Computed values

Calculations on La2Cu2I (P-6m2) with r²SCAN yield a lowest principal resistivity ρ_min at 300 K (phonon scattering only) of 60.31 μΩ-cm.
With r2SCAN+rVV10, we obtain for KBi2CuS4 (Cmcm) a crystallographic density Dx of 5.60 g/cm³, an energy relative to the most stable decomposition products of 3 meV/atom and a cohesion energy of 3.47 eV per atom.
Calculations on CsPd5AlTe2 (P4/mmm) with r2SCAN+rVV10 yield a crystallographic density Dx of 7.93 g/cm³, an energy relative to the most stable decomposition products of -4 meV/atom, a cohesion energy of 4.20 eV per atom and a total DOS at the Fermi energy of 0.37 per eV per atom.
Calculations on PtNiGeSi (P21) with GGA-PBE yield a lattice parameter along the a axis of 4.946 angstrom, a lattice parameter b of 4.601 angstrom, a c of 5.147 angstrom, a crystallographic density Dx of 10.21 g/cm³, an average distance from each atom to its closest neighbor of 2.425 angstrom and a conventional unit-cell parameter β of 99.95 °.
Calculations on TiTaRu2 (P4/mmm) (+1% strain along [001], no Poisson relaxation) with SevenNet-l3i5 (machine-learned potential) yield a total energy per atom referenced to zero strain of 1.395 meV/atom and a uniaxial normal stress (compression negative) of 2.878 GPa.
With r²SCAN, we obtain for LiNbO3-type LiReO3 a lowest of the three principal plasma energies of 1.67 eV, a flat-surface solar absorptance of 49 %, a T_vis (daylight, 200 nm thick film) of 2 %, a reflectance (633 nm) of 52 %, a localised surface plasmon Q factor (−ε1/ε2) for 633 nm light of 0.85 and a polarised reflectance contrast ΔR at 633 nm of 23 points.
Calculations on Zr2AgCuSi4 (P-4m2) with PET-OMat-S (machine-learned potential) (remark: without LO-TO splitting) yield a highest phonon wavenumber at q = 0 (without LO–TO splitting) of 338 1/cm.
Calculations on B2NP (P-4m2) with GGA-PBEsol (remark: without LO-TO splitting) yield a highest phonon wavenumber at q = 0 (without LO–TO splitting) of 907 1/cm.